crystal	space group	functional	unit cell volume [Å³]	number of atoms in the cell
Lu5Si3	P63/mcm	MACE-MPA-0 (a learned potential that was trained on PBE), at its own relaxed structure and not DFT's	365.3	16